## Sr6Co(CN2)2N3 (space group P21212, no. 18), temperature: 300 K
r2SCAN results
median speed of heat-carrying phonons along the lowest-κ direction: 1.9 km s⁻¹

## CdZn2Sb3 (space group P21/c, no. 14)
r2SCAN results
bulk modulus B_0: 49 GPa

## TaIrCo (space group P63/mmc, no. 194)
PBEsol results
second-order elastic constant C33: 569.2 GPa
second-order elastic constant C44: 109.3 GPa
polycrystalline Poisson's ratio ν (Hill average): 0.307
polycrystalline longitudinal elastic wave velocity v_l: 5.242 km s⁻¹
transverse acoustic velocity v_T in polycrystalline form: 2.764 km s⁻¹
Debye temperature Θ_D from the average sound velocity: 385.1 K

## Rb3Pa2H2O5 (space group I4/mmm, no. 139)
r2SCAN results
C_abs/V of a small sphere in water (400–700 nm): 0.15 μm²/μm³
C_abs/V of a small sphere in water (700–1350 nm): 0.20 μm²/μm³

## Sc7Cl12 (space group R3, no. 146)
r2SCAN results
band gap pressure coefficient: 17.2 meV/GPa
theoretical band gap volume deformation potential: -0.56 eV
theoretical rate of change of the minimum vertical gap with the natural logarithm of volume: -0.66 eV
fractional change in magnetic moment per fractional change in volume: 0.69
bulk modulus under hydrostatic loading: 32.6 GPa

## Nd6N3S4Br (space group Pnma, no. 62)
r2SCAN results
b-axis hole effective mass: 0.73 mₑ
hole effective mass along the a axis: 5.8 mₑ

## HfAuAl2 (space group P4/mmm)
r2SCAN results
η_Q(Hf): 0.00
EFG V_zz (Al): 2.87 ×10²¹ V/m²
η_Q(Al): 0.23

## CrTa2Te2Se4 (space group Pc, no. 7)
r²SCAN+rVV10 results
remark: metallic, and in good metals electrons carry most of the heat
B/G: 1.90
longitudinal acoustic velocity: 2.99 km s⁻¹
S-wave velocity V_S: 1.66 km s⁻¹
Debye velocity: 1.85 km s⁻¹
Debye temperature T_D: 192 K
minimum lattice thermal conductivity: 0.43 W m-1 K-1

## CaMnBr4Cl2 (space group C2)
r²SCAN+rVV10 results
atomic volume: 28.2 Å^3/atom

## calcium diselenite (CaSe2O5) (space group Pbcn, no. 60)
r2SCAN results
mean vibrational wavenumber of the Ca sublattice: 225 cm^-1
mean vibrational wavenumber of the Se sublattice: 241 cm^-1
mean vibrational wavenumber of the O sublattice: 411 cm^-1

## Ca2AuSn (space group P4/mmm, no. 123)
r2SCAN results
Ca–Au nearest-neighbor distance: 3.12 Å
Ca–Sn nearest-neighbor distance: 3.35 Å

## V3C2As (space group P63/mmc, no. 194)
r2SCAN results
ρλ figure of merit along the worst transport axis: 12.8 ×10⁻¹⁶ Ω m²
charge-current spin polarization P_j: 5 %

## RbLiO2 (space group P63/mmc)
SevenNet-0 (machine-learned potential) results
lowest optical phonon frequency at Γ (imaginary shown as negative): 47.94 cm^-1

## wurtz-stannite Cu2HgSiS4, Cu monovacancy, in the growth regime where the defect forms most readily
r²SCAN with HSE06 band edges results
defect formation enthalpy with the Fermi energy at midgap: 0.09 eV

## Sc2MgAg (space group P4/mmm, no. 123)
r2SCAN results
real part of the relative permittivity at 633 nm: -3.1
Im(ε) at 633 nm: 13

## SrPdPtAs2 (space group P21/c)
r²SCAN+rVV10, harmonic results
lowest phonon frequency at cell-doubling wave vectors from r2SCAN (negative values denote imaginary modes): 29 cm^-1
r2SCAN maximum zone-center phonon frequency without the nonanalytic correction: 231 cm^-1
lowest zone-center optical phonon frequency from r2SCAN (imaginary modes shown as negative): 51 cm^-1
phonon DOS centroid (r2SCAN): 126 cm^-1
zero-point energy (r2SCAN): 23.4 meV atom⁻¹
ratio of the upper to the lower edge of the first phononic band gap (r2SCAN with van der Waals correction, 1 if gapless): 1